{"formula": "Sr4Hf3O10", "sg": "Cmce", "xc": "r2SCANh", "net spin moment [μB per atom]": 0.00}
{"formula": "CsTe4", "sg": "P21/c, no. 14", "xc": "r2SCANh", "net spin moment [μB per atom]": 0.00}